crystal  space group  theory  remark  result
Sn2Cs2PSb  P3m1, No. 156  hybrid DFT (HSE06)  -  formation energy from the elements -0.3 eV per atom
IrSn2 on top of 3C-SiC(110)  -  r2SCAN with HSE06 band edges  this method failed its lab check  n-type Schottky barrier 0.85 eV; p-type Schottky barrier 1.38 eV